When europium iron arsenide (EuFe2As2) [I4/mmm] is calculated with r2SCAN meta-GGA, the Fe–As nearest-neighbor distance is 2.42 Å and the Eu–As nearest-neighbor distance is 3.24 Å. When BaZn3V2O8(OH)2 [R-3m] is calculated with r2SCAN meta-GGA, the modulus of elasticity in shear is 38.5 GPa, the tensile modulus is 103 GPa, the Poisson's ratio (μ) is 0.33, the volumetric mass density is 4.65 g/cm^3, the bulk modulus under hydrostatic loading is 101 GPa and the Ranganathan–Ostoja-Starzewski anisotropy index is 0.31. When HgAl2TeSe3 [P1] is calculated with HSE06 hybrid DFT, the calculated Eg (direct) is 2.18 eV, the calculated Eg (with SOC) is 2.04 eV and the calculated direct band gap with SOC is 2.04 eV. We ran DFT (PBEsol) on Cs2Na2Mg4SbAs3 [I4mm] and found that its bulk modulus K is 20 GPa. We ran r2SCAN+SOC on Zr2FePdSb2 [I-42d] (remark: The undoped crystal's own electrons and holes change the coefficient by 10 μV/K or more up to 10¹⁸ per cm³ at 600 K and up to 10¹⁹ at 900 K, and the second set's often at heavier doping and lower temperature too. Those values, of which some even have their sign reversed, hang on the gap, and on giving electrons and holes the same relaxation time. HSE06 gives these bands a gap of 1.12 eV) and found that its undoped Seebeck coefficient α at 600 K (scattering rate ∝ DOS) is -605 uV/K and its undoped Seebeck coefficient α at 900 K (scattering rate ∝ DOS) is -404 uV/K. We ran r2SCAN+rVV10 on Y2N [R-3m] and found that its D(EF) is 0.34 per eV per atom. When HfZrSeS5 [Pm] is calculated with r2SCAN+rVV10, the vib. free energy (50 K) is 41 meV per atom, the vib. free energy (100 K) is 38 meV per atom, the vib. free energy (200 K) is 23 meV per atom, the vib. free energy (298 K) is -2 meV per atom, the vib. free energy (600 K) is -119 meV per atom and the vib. free energy (1000 K) is -333 meV per atom. When PrTl [Pm-3m] is calculated with r2SCAN meta-GGA, the electrical resistivity at 300 K is 38 μΩ·cm. When Sr2CoTaO6 [Fm-3m] is calculated with r2SCAN+SOC, the SOC-induced valence-band spin splitting is 0.00 meV, the spin-splitting coefficient αVB is 0.00 eV Å, the spin splitting of the conduction band is 0.00 meV and the conduction-band spin-splitting constant α is 0.00 eV Å. We ran r2SCAN meta-GGA on Pd6InBi [P4/mmm] and found that its imaginary part of the interband dielectric function at 3 eV is 12 and its imaginary part of the interband dielectric function at 5 eV is 5.5. We ran r2SCAN meta-GGA on Ge6SiC [R3m] (+0.5% axial strain in the [0001] direction) (remark: without LO-TO splitting) and found that its highest-frequency Γ mode without LO–TO splitting is 734 1/cm. When CaMgCo2F8 [Cmmm] is calculated with r2SCAN+U, the net magnetic moment μ is 0.0 μB/atom. We ran r2SCAN meta-GGA on KNa7Pb2O7 [P21/c] and found that its hole effective mass at 2° from the c axis is 21 m0 and its effective hole mass parallel to b is 30 m0. When BaAgBiSeS2 [Pm] is calculated with DFT (PBEsol), the mean atomic volume is 26 Å^3/atom. We ran r2SCAN+U shifted to the HSE06 gap on U3O7F [Amm2] and found that its RI (long-wavelength limit) is 2.10, its electronic dielectric constant is 4.41, its real refractive index (589 nm) is 2.17, its optical birefringence (λ → ∞) is 0.162, its birefringence at 589 nm is 0.168 and its νd is 22. We ran r2SCAN meta-GGA on clinopyroxene magnesium metagermanate [C2/c] and found that its bulk modulus K is 128 GPa. Experiment gives it a bulk modulus of 131 GPa (high-clinoenstatite, elastic wave velocity).